amorphous Hf54Al46 oxynitride with 50% N by r2SCAN+rVV10 (remark: a learned potential made the glass) => material density 7.34 g cm⁻³
MnGe2 (I4/mcm) by r²SCAN => D_calc 7.28 g cm⁻³, energy above the lowest-energy combination of other phases 172 meV per atom, cohesive energy Ec 3.59 eV/atom, DOS at EF 0.46 per eV per atom
Fe₈₀Hf₈B₁₂ glass (at.%) by r²SCAN (remark: a learned potential made the glass) => material density 8.411 g cm⁻³, ΔEf 0.046 eV/atom
Pr₃RuGe₂ (Pnma, orthorhombic) by r2SCAN+rVV10 => D_calc 7.30 g cm⁻³, energy above the lowest-energy combination of other phases 28 meV per atom, DOS at EF 0.70 per eV per atom
Ti₃MoGa₂ (P3̄m1, trigonal) by r²SCAN => D_calc 6.75 g cm⁻³, energy above the lowest-energy combination of other phases -45 meV per atom, cohesive energy Ec 4.73 eV/atom, DOS at EF 0.44 per eV per atom
amorphous Ge₂₅Si₁₃As₁₆Se₄₆ (at.%) by a learned potential => mass density ρm 4.101 g cm⁻³, atomic number density 35.218 atoms/nm³, ⟨CN⟩ 2.914
Hf₁₆AgC₁₂S₈ (R3m, rhombohedral) by r²SCAN => D_calc 9.41 g cm⁻³, energy above the lowest-energy combination of other phases 65 meV per atom, cohesive energy Ec 7.17 eV/atom, DOS at EF 0.13 per eV per atom
ordered TiGe₁.₅Si₀.₅ (C222₁, orthorhombic) by r²SCAN => D_calc 6.16 g cm⁻³, energy above the lowest-energy combination of other phases 77 meV per atom, cohesive energy Ec 4.69 eV/atom, DOS at EF 0.35 per eV per atom
Na₂ZnB₆ (P4/mmm, tetragonal) by r²SCAN => D_calc 2.51 g cm⁻³, energy above the lowest-energy combination of other phases 58 meV per atom, cohesive energy Ec 4.58 eV/atom, DOS at EF 0.13 per eV per atom
CuSn₂Bi₃ (P4bm, tetragonal) by r2SCAN+rVV10 => D_calc 9.42 g cm⁻³, energy above the lowest-energy combination of other phases 103 meV per atom, cohesive energy Ec 3.02 eV/atom, DOS at EF 0.45 per eV per atom
Rh₂WO₇ (P2₁, monoclinic) by r2SCAN+rVV10 => D_calc 7.67 g cm⁻³, energy above the lowest-energy combination of other phases 30 meV per atom, cohesive energy Ec 5.50 eV/atom, DOS at EF 0.25 per eV per atom
CaZrO (P3̄m1, trigonal) by r²SCAN => D_calc 4.49 g cm⁻³, energy above the lowest-energy combination of other phases 261 meV per atom, cohesive energy Ec 5.42 eV/atom, DOS at EF 0.44 per eV per atom
SrCu(SO₃)₂ (C2/c, monoclinic) by r²SCAN => D_calc 3.83 g cm⁻³, energy above the lowest-energy combination of other phases 191 meV per atom, cohesive energy Ec 4.52 eV/atom
SrMgIn₂O₅ (C2/m, monoclinic) by r²SCAN => D_calc 6.19 g cm⁻³, energy above the lowest-energy combination of other phases 58 meV per atom, cohesive energy Ec 4.85 eV/atom
Cs₂BiSb (P2₁/c, monoclinic) by r2SCAN+rVV10 => D_calc 5.26 g cm⁻³, energy above the lowest-energy combination of other phases 2 meV per atom, cohesive energy Ec 2.30 eV/atom
Mn₂VGe (I4/mmm, tetragonal) by r²SCAN => D_calc 6.90 g cm⁻³, energy above the lowest-energy combination of other phases 0 meV per atom, cohesive energy Ec 4.00 eV/atom, DOS at EF 0.49 per eV per atom